Simulation summary

We ran r²SCAN+rVV10 on SrEuAu2Sb2 [P-3m1, no. 164] and found that its strontium electric field gradient (Vzz) is 0.11 ×10²¹ V/m², its asymmetry parameter of the electric field gradient at Sr is 0.00, its magnitude of the Sr quadrupole coupling constant is 0.821 MHz, its max. NQR freq. (Sr) is 0.137 MHz and its asymmetry parameter of the electric field gradient at Eu is 0.00.
When La6NiIr2 [P21/c, no. 14] is calculated with r²SCAN, the plasma frequency is 1.98 eV, the √⟨v_F²⟩ is 2.12 ×10⁵ m/s, the product of resistivity and mean free path is 28.8 ×10⁻¹⁶ Ω m², the minimum plasma frequency is 1.82 eV, the maximum plasma frequency is 2.09 eV and the resistivity–mean free path product along the best axis is 25.7 ×10⁻¹⁶ Ω m².
We ran GGA-PBEsol on Au3Zn2 [Immm] and found that its average DOS within approximately ±0.2 eV of the Fermi level is 0.244 states/eV per atom, its GH is 28.15 GPa, its VRH Young's modulus is 79.43 GPa, its Poisson's ratio from the Hill-averaged bulk and shear moduli is 0.411, its isotropic aggregate VP is 3.485 km s⁻¹ and its speed of sound (shear waves, polycrystal) is 1.358 km s⁻¹.
We ran r²SCAN+U on Mn4OF6 [P42/nmc, no. 137] and found that its mean onsite force constant of the manganese atoms is 145 N/m, its mean onsite force constant of the oxygen atoms is 184 N/m and its mean onsite force constant of the fluorine atoms is 89 N/m.